Y5Te (P4/mmm) | r2SCAN | mean Bader basin volume (Y): 28.3 Å³ | mean Bader basin volume (Te): 37.4 Å³
BaPtIn (P2$_{1}$3) | r2SCAN | absorption of a small sphere in water (400 to 700 nm): 20 μm²/μm³ | absorption of a small sphere in water (700 to 1350 nm): 9.3 μm²/μm³
Li$_{2}$CaPbCl$_{6}$ (R3) | r2SCAN | nearest neighbours (Li–Cl): 2.47 Å | nearest neighbours (Ca–Cl): 2.75 Å | nearest neighbours (Pb–Cl): 2.89 Å
Ni3Au2Ga2 (R-3m) | PBEsol | density: 12.30 g/cm³ | mean distance to the nearest neighbour: 2.460 Å | lattice constant a: 4.080 Å | lattice constant c: 19.93 Å | mean distance from the Ni site to its first shell of neighbours: 2.606 Å